Task: estimate the the study of a defect in HSE06 (with r2SCAN's lattice and size correction) result for Fe at an interstitial site (Fe_i) in CuGe12Si16P3 in P1.
Answer: donor ionisation energy EC − ED calculated with HSE06 0.29 eV and deepest defect level from the nearest band edge (HSE06) 0.29 eV